First-principles data

Formula, Space group, System, Method, Static dielectric constant, experiment
Y4Al4O11, P1, -, r2SCAN meta-GGA, 18.8, -
rhombohedral lanthanum yttrium oxide LaY₃O₆, R3, -, r2SCAN+D3(BJ)-ATM, 16.9, -
CsKTe, F-43m, -, DFT (PBEsol), 6.5, -
cubic CaF₂, -, [110]–[001] shear strain: +2.25%, r2SCAN meta-GGA, 7.2, "unstrained CaF2 (fluorite, Fm-3m): static permittivity = 6.92 (static or low frequency)"